DFT results

According to r2SCAN+rVV10, Si-C-H-O glass (19 at.% C, 16 at.% H and 7 at.% O, balance Si, 2.292 g/cm3) (remark: a learned potential made the glass) has a harmonic heat capacity (100 K) of 0.249 J/(g K), a harmonic heat capacity (150 K) of 0.425 J/(g K), a harmonic heat capacity (200 K) of 0.574 J/(g K), a harmonic heat capacity (250 K) of 0.695 J/(g K), a harmonic heat capacity (300 K) of 0.790 J/(g K) and a harmonic heat capacity (400 K) of 0.922 J/(g K).

According to r2SCAN+rVV10, BaSr₃Sb₂O (I4mm) has a highest phonon frequency of 377 cm-1, a highest longitudinal phonon frequency at gamma of 320 cm-1, a mean phonon frequency of 129 cm-1, a Debye temperature of the mean phonon frequency of 247 K, a widest phonon gap of 8 cm-1 and a zero point energy of 24.0 meV/atom.

According to DFT-r2SCAN, BaLaAu₁₀ (Pmmm) has a unscreened plasma energy of free electrons of 4.85 eV, a least unscreened plasma energy over polarisations of 3.54 eV, a plasmonic quality −ε1/ε2 at 633 nm of 0.67, a sunlight absorbed by an opaque piece of 36 %, a daylight through a 10 nm film of 47 % and a width of hyperbolic range of 0.00 eV.

According to PBE0, LuCdF₅ (Cc) has a calculated least direct gap of 7.29 eV, a density of 6.99 g/cm³ and an energy above competing phases of 8 meV/atom.

According to DFT-r2SCAN, Cu₂ScF₈ (C2/m) has an elastic constant (C44) of 31.2 GPa, an elastic constant (C55) of 20.5 GPa, an elastic constant (C66) of 33.2 GPa, an elastic constant (C15) of -23.0 GPa, an elastic constant (C25) of 5.0 GPa and an elastic constant (C35) of -4.6 GPa.

At the PBEsol+DMFT level, MoAlO2 (R-3m) (at 4 GPa) shows a largest lasting moment of a d shell in the paramagnet of 0.061 μB, a largest instantaneous moment of a d shell of 1.616 μB and a mass enhancement of the quasiparticles of 1.122.

According to r2SCAN+U+rVV10, Rb₄LiMn₃Br₁₂ (Im-3m) has a plasma frequency of 1.23 eV, a rms Fermi velocity of 2.73 ×10⁵ m/s, a resistivity times mean free path of 95.4 ×10⁻¹⁶ Ω m² and a spin polarisation of current of 100 %.

At the DFT-r2SCAN level, Pd₃BiP (Pnma) shows an electrons per atom (filled shells, P 3p) of 3.5 and a band centre from the Fermi level (filled shells, P 3p) of -4.94 eV.

According to DFT-r2SCAN, Nb₂O₅ (Pba2) has a magnetic moment of 0.00 μB/atom.

At the DFT-r2SCAN level, Sc8MgC4 (C2/m) shows a states at the Fermi level per eV per atom of its element (Sc 3d) of 0.78 and a states at the Fermi level per eV per atom of its element (C 2p) of 0.054.

According to r2SCAN+rVV10, La2PS (R-3m) has a volume of 26.5 Å³/atom.

At the r2SCAN+rVV10 level, C24H24Cl6Cu2N4O8 (P-1) shows a magnetic moment of 0.00 μB/atom.

According to DFT (LDA), Mn₅Co (P-62m) (remark: doubtful: it includes the strain energy of another functional's geometry) has a formation energy of -0.07 eV/atom.

At the r2SCAN+rVV10 level, monoclinic NbAs₂(001) on a tetragonal ZnGeAs₂(110) substrate shows a shortest distance across of 2.43 Å and an interface dipole of -1.17 eV.

According to DFT-r2SCAN, a (001) slab of Ba₂Mg₂ScBi₄ (C2/m) (14.4 Å thick film) has a work function of 2.39 eV.

At the DFT-HSE06 level, SnSi₃CGe₃ (Pm) shows a calculated band gap of 0.00 eV.

At the r2SCAN+U shifted to the HSE06 gap level, BaCaCoO₄ (P2₁/m) shows an onset of direct absorption at 1 per μm of 3.29 eV, a calculated onset above band gap of 0.04 eV, an onset of direct absorption at 10 per μm of 3.74 eV, a direct absorption at 589 nm of 0.00 per μm and an efficiency of an ideal solar cell 0.5 μm thick by direct absorption of 2.3 %.

At the DFT-r2SCAN level, a (0001) slab of NiCo₃Ge₆Te₆ (R-3) shows a work function of 4.71 eV.

According to DFT-r2SCAN, a (1-10) slab of Bi₆RuO₁₂ (P-1) (Bi-terminated, with O beneath) has a surface energy of 0.29 J/m2.

According to r2SCAN+rVV10, Cu(001)/rock salt-structured KCl(110) has a spacing of 2.62 Å.

According to r2SCAN+U, Cr₃(P₂O₇)₂ (P-1) has a hole mass (at 4° from b) of 22 m_e.

At the DFT-r2SCAN level, Zr₄Co₇Ga₆ (Im-3m) shows a shear modulus of 75.2 GPa, a Young's modulus of 191 GPa, a Poisson ratio of 0.27, a density of 7.98 g/cm³, a hydrostatic bulk modulus of 138 GPa and a universal anisotropy index of 0.34.

At the DFT-HSE06 level, TlInBi₂S₄ (R-3m) ((1+1) SL) shows a formation energy of -0.38 eV/atom.

According to DFT-r2SCAN, Ni₇Ga (Fm-3m) has a magnetisation of 0.54 T and a spin polarisation at Fermi level of -65 %.

At the r2SCAN and HSE06 level, ZnMnS₂ (P3m1) (remark: signs depend on the cell's orientation) shows a piezoelectric strain coefficient (d15) of 5.8 pC/N, a piezoelectric strain coefficient (d22) of -1.0 pC/N, a piezoelectric strain coefficient (d31) of 1.7 pC/N and a piezoelectric strain coefficient (d33) of -2.8 pC/N.

At the r2SCAN+DMFT at 600 K with a fixed double counting level, Li₄NiCuN₂ (P-3m1) (double counting: fixed, bands: r2scan, kelvin: 600) shows a magnetic ions' share of the states at the poorer edge of the gap by DMFT, taken as 0 if there is no gap or a wide band sets it of 45 %.

At the r2SCAN+rVV10 level, Gd₆BCl₁₂ (R-3) shows an electrons per atom (filled shells, Cl 3p) of 5.4 and a band centre from the valence band top (filled shells, Cl 3p) of -5.22 eV.

According to HSE06 with spin–orbit coupling, Sr5As4 (Cmce) has a undoped conductivity over relaxation time (a, 600 K) of 4.6e-05 ×10¹⁸ per Ω m s, a undoped conductivity over relaxation time (a, 900 K) of 0.0016 ×10¹⁸ per Ω m s, a undoped conductivity over relaxation time (b, 600 K) of 0.00078 ×10¹⁸ per Ω m s, a undoped conductivity over relaxation time (b, 900 K) of 0.035 ×10¹⁸ per Ω m s, a undoped conductivity over relaxation time (c, 600 K) of 0.0012 ×10¹⁸ per Ω m s and a undoped conductivity over relaxation time (c, 900 K) of 0.051 ×10¹⁸ per Ω m s.

According to DFT-r2SCAN, bazirite (BaZrSi₃O₉) (300 K) has a lattice thermal conductivity (a) of 2.2 W/(m K), a lattice thermal conductivity (b) of 2.2 W/(m K) and a lattice thermal conductivity (c) of 3.4 W/(m K).

According to DFT-r2SCAN, ScTi2O5 (Cmcm) has a formation energy of -3.45 eV/atom.

At the DFT-r2SCAN level, Chevrel-phase SrMo₆S₈ shows a density of 5.25 g/cm³, an energy above competing phases of -40 meV/atom, a cohesive energy of 5.00 eV/atom and a states at Fermi level of 0.37 per eV per atom.

According to DFT-r2SCAN, Rb₂CdNp₃O₁₂ (C2/c) has an electron density of states mass of 26 m_e, an effective density of conduction states at 300 K of 3.3e+21 per cm³, a distance to the next conduction band of its spin of 0.00 eV, a distance to the conduction bottom of the other spin of 0.01 eV, a hole density of states mass of 23 m_e and an effective density of valence states at 300 K of 2.7e+21 per cm³.